We ran DFT (r2SCAN) on In3Ga5N7Sb (Pm) and found that its 589 nm reflectivity is 23.92 %, its n(589 nm) is 2.669, its k (589 nm) is 0.755, its n(193 nm) is 1.985 and its k (193 nm) is 1.292.
We ran HSE06+BSE on ordered Hf0.25Zr0.75O2 (I-42m) and found that its 589 nm reflectivity is 15.59 % and its n(589 nm) is 2.305.
When Ti2NbMn3 (P4/mmm) (-2.25% uniaxial strain along [001]) is calculated with DFT (r2SCAN), the 589 nm reflectivity is 57.02 %, the n(193 nm) is 0.745 and the k (193 nm) is 2.699.